Within optPBE-vdW, monoclinic Zn3Ba2 in C2/m is found to have a unit cell volume of 304.0 Å³, a number of formula units Z of 2 and a volume per atom of 30.40 Å³.
Within r2SCAN+D3(BJ), TaP in P-62m is found to have a unit-cell volume (6 atoms) of 105.7 Å³.
Within r2SCAN+rVV10, RuRhSb2 in Pmc21 is found to have a unit cell volume of 146.3 Å³ and a number of formula units Z of 2.
Within PET-OMat-S (machine-learned potential), orthorhombic TiRuS4 in Cmmm is found to have a cell volume (12 atoms) of 224.4 Å³.
Within SevenNet-l3i5 (machine-learned potential), hexagonal AlZr4SiC2 in P-6m2 is found to have a volume of the unit cell of 136.0 Å³ and a number of atoms in the cell of 8.
cubic SnCoCu2 in Fm-3m was studied in LDA (remark: not the ground state), where its volume of the unit cell equals 207.3 Å³ and its number of formula units Z equals 4.
monoclinic PbSn2Pd6Ca3 in C2/m was studied in PBEsol, where its volume of the unit cell (24 atoms) equals 492.6 Å³.
1T-NiTe2 was studied in PBE+D3(BJ), where its unit cell volume (Z = 1) equals 65.23 Å³.
Within r2SCAN, tetragonal NiCo2Nb in P4/mmm is found to have a volume of the conventional unit cell (4 atoms) of 47.51 Å³.
Within r2SCAN, cubic BiLiS2 in Fd-3m is found to have a unit cell volume of 1382 Å³ and a number of atoms in the cell of 64.
monoclinic MnCa2GeO6 in P21/c was studied in r2SCAN+U, where its unit cell volume (20 atoms) equals 207.2 Å³.
orthorhombic PtCoRuV in Pmmm was studied in PBEsol, where its conventional cell volume equals 50.67 Å³, its number of formula units Z equals 1 and its volume per atom equals 12.67 Å³.